DFT results

Calculations on CaAl2Si2O8 in P21 with r²SCAN yield a formation energy relative to the convex hull of 4 meV/atom, a cohesive energy (E<sub>coh</sub>) of 6.42 eV atom⁻¹ and a crystallographic density D<sub>x</sub> of 2.70 g/cm³. Experimentally, CaAl2Si2O8 (P21) has a density of 2.7 g/cm³ (svyatoslavite, monoclinic).
Calculations on the (21-31) surface of Zn2SiO4 in R-3 (ending in Zn over Zn and 3 O, from the bulk band edges) with HSE06 yield a surface electron affinity (EA) of 3.3 eV.
Calculations on trigonal GeO<sub>2</sub>(10-11) deposited on NaCl-type TmN(100) with r2SCAN+rVV10 with HSE06 band edges (remark: 4f levels left out) yield a valence-band offset (GeO<sub>2</sub> minus TmN) of -3.55 eV and a conduction-band offset (GeO<sub>2</sub> minus TmN) of 0.945 eV.
With r²SCAN, we obtain for the Co-Cu-Zn-Ga compound CoCuZnGa in No. 99 a magnetic moment per atom of 0.0 Bohr magnetons per atom.
With r2SCAN+U, we obtain for magnesium palladium titanium oxide (Mg<sub>3</sub>Pd<sub>5</sub>Ti<sub>3</sub>O<sub>19</sub>) in No. 2 a bulk elastic modulus of 105 GPa.
With r2SCAN+rVV10, we obtain for CaPTe3 in P21/c a formation energy of -0.7 eV atom⁻¹.
Calculations on KCuC2 in P4/mmm with HSE06 yield a formation energy of 0.2 eV atom⁻¹.
With HSE06, we obtain for a gallium–phosphorus divacancy in 3C-gallium phosphide (remark: the host may rearrange around v_Ga–v_P(-4); shallow levels aren't counted) a most negative thermodynamically stable charge state of -4 e.
Calculations on CmVS<sub>3</sub> in No. 62 with r2SCAN shifted to the HSE06 gap yield a computed excess of the optical onset over the energy gap of 0.03 eV, a direct absorption onset at α = 10 μm⁻¹ of 1.47 eV, an α<sub>direct</sub> at λ = 589 nm of 6.8 per μm and a maximum theoretical PV efficiency for a 0.5-micrometer-thick absorber (direct absorption only) of 27.2 %.
With r²SCAN, we obtain for the (310) facet of bismuth oxide (Bi<sub>3</sub>O<sub>5</sub>) in No. 12 (Bi termination above 2 O) a work function of 4.4 eV.
With MACE-MPA-0 (machine-learned potential), we obtain for lanthanum cobalt arsenide (LaCoAs) in No. 109 (lattice fixed to that of LaPtAs) an elastic stiffness constant C<sub>44</sub> of 32.17 GPa, a polycrystalline Poisson's ratio ν (Hill average) of 0.226, a polycrystalline longitudinal sound velocity of 3.787 km s⁻¹, a polycrystalline transverse sound velocity of 2.252 km s⁻¹ and a θ<sub>D</sub> from elastic constants of 260.7 K.
Calculations on CsScF4 in Cmcm with r²SCAN yield a ⟨V<sub>Bader</sub>⟩(Cs) of 35.6 Å³, a ⟨V<sub>Bader</sub>⟩(Sc) of 8.2 Å³ and a ⟨V<sub>Bader</sub>⟩(F) of 16.8 Å³.
With r²SCAN, we obtain for NbO<sub>11</sub>PbTaV<sub>2</sub> in No. 160 (+2% biaxial strain parallel to (0001), zero out-of-plane strain) a m<sub>e</sub>* of 1.00 m0.
Calculations on MnNi2ZnN in P4/mmm with r²SCAN yield a second-order elastic constant C<sub>11</sub> of 310 GPa, a second-order elastic constant C<sub>12</sub> of 127 GPa, a second-order elastic constant C<sub>13</sub> of 97.2 GPa, a second-order elastic constant C<sub>33</sub> of 378 GPa, a second-order elastic constant C<sub>44</sub> of 55.2 GPa and a second-order elastic constant C<sub>66</sub> of 63.7 GPa.
With r2SCAN shifted to the HSE06 gap, we obtain for BrO<sub>8</sub>PaS<sub>2</sub> in No. 164 a computed excess of the optical onset over the energy gap of 0.06 eV, a direct absorption onset at α = 10 μm⁻¹ of 2.82 eV, an α<sub>direct</sub> at λ = 589 nm of 0.00 per μm and a maximum theoretical PV efficiency for a 0.5-micrometer-thick absorber (direct absorption only) of 8.8 %.
With r2SCAN+rVV10, we obtain for K2BaHg2Se4 in C2/m a c-axis hole mass m<sub>h</sub>,c of 0.63 m0, a hole mass along the b-axis of 0.93 m0 and an effective mass of holes normal to the (100) plane of 9.0 m0.
Calculations on the Y-Ru-Al compound Y<sub>3</sub>Ru<sub>2</sub>Al<sub>9</sub> in No. 71 with r²SCAN yield an unscreened free-carrier plasma energy ħω_p of 2.42 eV, a minimum Drude plasma frequency over polarization directions of 2.11 eV, an energy of the lowest plasmon mode of 15.64 eV, a solar absorptivity of the opaque material of 45 %, a T<sub>lum</sub> (film thickness 10 nm) of 21 % and a hyperbolic spectral bandwidth Δ(ħω) of 0.00 eV.
With HSE06+BSE, we obtain for C<sub>3</sub>H<sub>9</sub>ClSi in No. 11 (biaxial ε<sub>∥</sub> = +1%, (100) plane) a binding energy E<sub>b</sub> of the lowest-energy direct exciton of 1.615 eV, a photon energy of the first optically allowed exciton resonance of 5.608 eV and a BSE refractive index at 589 nm of 1.689.
Calculations on cadmium beryllium telluride (Cd<sub>3</sub>BeTe<sub>4</sub>) in No. 121 with the study of doping limits (r2SCAN+rVV10, against HSE06's band edges) yield a p-type Fermi-level pinning energy above the valence-band maximum of -0.44 eV, an E<sub>C</sub> − E<sub>F</sub> at the n-type doping limit of 0.31 eV and a higher of the two doping limits, each measured into the gap from its band edge of 0.31 eV.
Calculations on alluaudite-type Fe<sub>3</sub>Na<sub>2</sub>O<sub>12</sub>P<sub>3</sub> with r2SCAN+U yield an energy separation to the next valence band of the same spin of 0.00 eV.
Calculations on a zinc vacancy in ordered Mg<sub>0.25</sub>Zn<sub>0.75</sub>Se in No. 215 with r2SCAN with HSE06 band edges yield a ZPL (e⁻ capture at q = -1) of 1.37 eV, a Franck–Condon shift for electron capture at charge -1 of 0.45 eV, an average phonon energy ⟨ħω⟩ for electron trapping at a defect of charge -1 of 22 meV, a lower bound on the HR factor for electron capture at charge -1 of 20.1, a classical barrier for nonradiative electron capture in the -1 charge state of 0.47 eV and a peak emission energy E<sub>em</sub> for electron capture at charge -1 (if radiative) of 0.92 eV.
Calculations on Tb2Cr2C3 in C2/m with r2SCAN+DMFT at 600 K with a fixed double counting (remark: 4f levels left out) yield a magnetic-ion share of the DMFT DOS at the gap edge where that share is smaller (0 if gapless or if a wide band sets the gap) of 0.00 %.
Calculations on C<sub>3</sub>Ge<sub>3</sub>Nb<sub>2</sub>Zr<sub>4</sub> in No. 15 with r²SCAN yield a shortest Nb–C distance of 2.19 Å, a shortest Zr–C distance of 2.30 Å and a shortest Nb–Ge distance of 2.78 Å.
Calculations on an Ag<sub>7</sub>Cr<sub>8</sub>Hf<sub>8</sub>PbS<sub>32</sub>(110) slab in No. 42 with r²SCAN yield a work function of 4.7 eV.
With r²SCAN, we obtain for palladium phosphide (Pd<sub>7</sub>P<sub>3</sub>) in No. 148 a real part of the dielectric function at 633 nm of -3.2 and an imaginary part of the dielectric constant at a wavelength of 633 nm of 16.
With r2SCAN+rVV10 with HSE06 band edges, we obtain for tetragonal LuVO<sub>4</sub>(110) deposited on cubic SrSe(100) a valence-band offset (LuVO<sub>4</sub> minus SrSe) of -3.25 eV and a conduction-band offset (LuVO<sub>4</sub> minus SrSe) of -1.77 eV.
With r2SCAN+U and HSE06, we obtain for strontium tantalum vanadium oxide (Sr<sub>3</sub>Ta<sub>2</sub>VO<sub>9</sub>) in No. 164 an ε<sub>s</sub> of 32.
Calculations on CdI2-type SiS2 in P-3m1 (+1.5% uniaxial strain along [11-20]) with rev-vdW-DF2 yield a minimum optical phonon frequency ω<sub>min</sub> at the Γ point (imaginary modes negative) of 225.4 cm-1.
With HSE06, we obtain for ordered Ba<sub>0.5</sub>Sr<sub>0.5</sub>Te<sub>0.5</sub>Se<sub>0.5</sub> in No. 160 a computed smallest direct gap of 2.96 eV, a computed band gap including spin-orbit coupling of 2.16 eV and a computed E<sub>g</sub>^dir (with SOC) of 2.78 eV.
With r2SCAN with spin–orbit coupling, we obtain for chromium cobalt zinc carbide (CrCo<sub>2</sub>ZnC) in No. 123 a MAE per unit volume of -1.25 MJ/m³, a magnetic anisotropy ΔE of -0.14 meV per magnetic atom and a spin magnetization μ₀M of 0.95 T.
With r2SCAN with HSE06 band edges, we obtain for a zinc vacancy in beta-NaFeO2-type zinc germanium nitride a number of unpaired electrons (q = -1) of 1 and a number of unpaired electrons (q = -2) of 0.00.
Calculations on Sc2Ir4AlSi3 in P-4m2 with r²SCAN yield a maximum ρλ over the transport axes of 18.5 ×10⁻¹⁶ Ω m².